DFT results

Task: estimate the r2SCAN+U result for Pr4Co3O10 (I4/mmm) (remark: 4f moments left out).
Answer: net magnetic moment μ 0.29 μB/atom

Q: What does HSE06+D3 give for ZnGa₂Se₄ (C2/m)?
A: The net magnetic moment μ is 0.00 μB/atom.

Task: estimate the r2SCAN result for LaFeMoO₆ (P2₁/m).
Answer: net magnetic moment μ 0.00 μB/atom

Q: What does PBE give for BeCO₃ (P-6)?
A: The net magnetic moment μ is 0.00 μB/atom.

Task: estimate the r2SCAN result for Li₄Cd₃ZnP₄ (I-42m).
Answer: net magnetic moment μ 0.00 μB/atom

Task: estimate the r2SCAN+rVV10 result for BaAc₂Pd₃ (Cmcm).
Answer: net magnetic moment μ 0.00 μB/atom

Task: estimate the r2SCAN result for Na₃AlTa₂O₈ (Pmc2₁).
Answer: net magnetic moment μ 0.00 μB/atom

Task: estimate the r2SCAN result for InSnF₃ (P2₁/c).
Answer: net magnetic moment μ 0.00 μB/atom

Task: estimate the r2SCAN result for Zr5Ge3B (P63/mcm).
Answer: net magnetic moment μ 0.00 μB/atom

Task: estimate the r2SCAN+rVV10 result for LiTlMgTe₂ (I-4m2).
Answer: net magnetic moment μ 0.00 μB/atom

Q: What does r2SCAN+rVV10 give for Na₂RhCdIn (R3m)?
A: The net magnetic moment μ is 0.00 μB/atom.

Q: What does r2SCAN+U give for Rb3VBr3Cl2 (P63/mcm)?
A: The net magnetic moment μ is 0.00 μB/atom.

Q: What does HSE06 give for MnFeGaS₄ (I-4)?
A: The net magnetic moment μ is 0.00 μB/atom.

Task: estimate the r2SCAN+U result for LiCrMoO4 (C2221).
Answer: net magnetic moment μ 0.00 μB/atom

Q: What does r2SCAN+rVV10 give for CoMoBr₃Cl₂ (P-1)?
A: The net magnetic moment μ is 0.00 μB/atom.

Q: What does r2SCAN give for MgZn₃Se₄ (Pmn2₁)?
A: The net magnetic moment μ is 0.00 μB/atom.

Task: estimate the r2SCAN+U result for Li₅Fe₂Al₃O₁₀ (C2/m).
Answer: net magnetic moment μ 0.00 μB/atom

Q: What does r2SCAN give for Ba₂BN₂Br (R-3m)?
A: The net magnetic moment μ is 0.00 μB/atom.

Q: What does r2SCAN+rVV10 give for CsMn4PSe3 (Amm2)?
A: The net magnetic moment μ is 0.00 μB/atom.

Task: estimate the r2SCAN result for TcMn₆Ir₆ (Cmcm).
Answer: net magnetic moment μ 0.00 μB/atom

Q: What does r2SCAN give for Sr3In2P4 (Pnnm)?
A: The net magnetic moment μ is 0.00 μB/atom.

Task: estimate the r2SCAN+rVV10 result for BeGeF₄ (P-1).
Answer: net magnetic moment μ 0.00 μB/atom

Q: What does r2SCAN give for rock-salt CrN (Fm-3m)?
A: The net magnetic moment μ is 0.00 μB/atom.

Task: estimate the r2SCAN result for Th₄PdAg (I422).
Answer: net magnetic moment μ 0.00 μB/atom